Calculated properties

Task: estimate the PBEsol+DMFT result for Nb4W2CoPt in R-3m, No. 166.
Answer: γ_el 43.080 mJ/(mol K²)

Task: estimate the PBEsol+DMFT result for PtNi in R-3m.
Answer: γ_el 23.54 mJ/(mol K²)
In the lab, Pt0.5Ni0.5 (alloy, disordered fcc, Fm-3m) shows a Sommerfeld coefficient of 12.81 mJ/(mol K²) (polycrystal, disordered, low-temperature specific heat).

Task: estimate the PBEsol+DMFT result for Ti3NiS6 in R-3 (-1.5% uniaxial strain along [1-100]).
Answer: γ_el 12.42 mJ/(mol K²)
Experiment gives unstrained Ni0.3333TiS2 (alloy) a Sommerfeld coefficient of 10 mJ/(mol K²).

Task: estimate the PBEsol+DMFT result for CrB-type NiB.
Answer: γ_el 1.440 mJ/(mol K²)

Task: estimate the PBEsol+DMFT result for Co2Al in P63/mmc, No. 194 (fixed Pd2Al cell).
Answer: γ_el 156.18 mJ/(mol K²)

Q: What does PBEsol+DMFT give for Zr3Pt2NiGa3 in P-62m, No. 189?
A: The γ_el is 4.986 mJ/(mol K²).

Task: estimate the PBEsol+DMFT result for bcc Mo (+1.6% biaxial (110) strain at constant perpendicular cell length).
Answer: γ_el 1.558 mJ/(mol K²)
Experimentally, unstrained Mo (Im-3m) has a Sommerfeld coefficient of 1.83 mJ/(mol K²) (natural isotopic composition).

Q: What does PBEsol+DMFT give for W2VSnS8 in P3m1, No. 156?
A: The γ_el is 23.34 mJ/(mol K²).